DFT results

[r2SCAN with spin–orbit coupling] MnCo [Imma]: m_orb(Co) for M ∥ c = 0.052 μ_B, orbital moment per Co atom (M ∥ a) = 0.057 μ_B
[r2SCAN with spin–orbit coupling] YCrF6 [Fm-3m]: m_orb(Cr) for M ∥ c = -0.028 μ_B, orbital moment per Cr atom (M ∥ a) = -0.028 μ_B
[r2SCAN with spin–orbit coupling] VWFe [P4/nmm]: m_orb(V) for M ∥ c = -0.039 μ_B, orbital moment per V atom (M ∥ a) = -0.046 μ_B
[r2SCAN with spin–orbit coupling] Ni14RhPt [Amm2]: orbital moment per Pt atom (M ∥ a) = 0.046 μ_B, m_orb(Pt) for M ∥ c = 0.064 μ_B